First-principles data

## Ta5Te2 [No. 139]
r²SCAN+rVV10 results
K0: 76 GPa

## 2H-zinc selenide, P = 3 GPa
PET-OMAD-S (machine-learned potential) results
K0: 74 GPa
experiment: ZnSe (zincblende, F-43m) at ambient pressure: bulk modulus = 62.4 GPa

## Mg5Pd4Al4 [I4/m]
DFT-r2SCAN results
K0: 86 GPa

## AlCo2Nd2 [No. 71]
DFT-r2SCAN results
K0: 72 GPa

## ThCeCa2As4 [No. 10]
r²SCAN+rVV10 results
K0: 66 GPa

## Al5CuPtLa [No. 44]
DFT-r2SCAN results
K0: 104 GPa

## AlMnFe2 [No. 38]
DFT-r2SCAN results
K0: 147 GPa

## lanthanum diarsenide [No. 14]
r²SCAN+rVV10 results
K0: 68 GPa